DFT results

When NbPd3 (P63/mmc) is calculated with DFT-PBEsol, the E_f is -0.4 eV/atom. When ferberite (FeWO4) (P2/c) is calculated with DFT-PBEsol, the E_f is -1.8 eV/atom. Experimentally, FeWO4 (P2/c) has a formation enthalpy of -1155 kJ/mol (298 K). When La2Sc4Sn3O2 (I4/mmm) is calculated with DFT-r2SCAN, the E_f is -1.7 eV/atom. When wurtzite BeTe is calculated with DFT-r2SCAN, the E_f is -0.5 eV/atom.